Calculated properties

crystal, symmetry, method, remark, result
Mo2SiO5, R32, r2SCAN, -, net moment 0.00 μB per formula unit
vanadium sulfide VS2, Cmce, mBEEF, another spin order may be lower, net magnetic moment 0.99 μB/formula unit
uranium cobalt boride U4Co7B6, Im-3m, r2SCAN, -, net magnetic moment 7.24 μB per formula unit
yttrium thorium carbide YThC4, P4/mmm, r2SCAN, -, total spin moment 0.00 μB/formula unit
lanthanum scandium oxide La3ScO6, R-3, r2SCAN, -, net moment per formula unit 0.00 μB
RaAu intermetallic, Pm-3m, PBEsol, -, magnetic moment 0.00 μB per formula unit
AlB2-type MnB2, -, HISS, -, total magnetic moment 0.00 μB/formula unit
rhodium platinum bismuth antimonide RhPtBi3Sb, C2/m, r2SCAN, -, magnetic moment per formula unit 0.00 μB
Cd16InGe8Si8P31, P1, r2SCANh, -, total magnetic moment per formula unit 0.00 μB
Ti6InGa intermetallic, Pm-3, r2SCAN, -, net magnetic moment 0.00 μB per formula unit
strontium iridium oxide Sr2IrO4, I4/mmm, BEEF-vdW, -, magnetic moment 0.53 μB per formula unit
FeIr3Ga2 intermetallic, P4/mmm, r2SCAN, -, total magnetic moment per formula unit 4.37 μB
chromium vanadium oxide CrVO4, I4_1md, r2SCAN+U, -, total magnetic moment 3.0 μB/formula unit
Cs2Na3ScTe4, C222, r2SCAN+rVV10, -, magnetic moment per formula unit 0.00 μB
magnesium zirconium nitride MgZr3N4, I4/mmm, r2SCAN, -, total spin moment 0.00 μB per formula unit
chromium nickel antimonide CrNiSb2, P-3m1, r2SCAN, -, net moment per formula unit 0.00 μB
Ba6Cr5SiO16, R3, HSE06, -, magnetic moment 0.00 μB/formula unit
Nb6OsPt intermetallic, Pm-3, r2SCAN, -, magnetic moment 0.00 μB per formula unit
MoAu5 intermetallic, P2/m, r2SCAN+D3(BJ), another spin order may be lower, net magnetic moment 3.04 μB/formula unit
Zn2AsI, I-42d, HSE06+D3, -, net magnetic moment 0.00 μB/formula unit
TiAsO3, C2/c, r2SCAN+U+rVV10, -, net moment per formula unit 0.00 μB
Heusler Co2FeGe, Fm-3m, PBEsol, -, total magnetic moment 5.45 μB/formula unit
CuBe2AlO4, P-3m1, r2SCAN, -, net moment 0.00 μB per formula unit
Ag6ReCl12, R-3, r2SCAN+rVV10, -, magnetic moment 1.07 μB/formula unit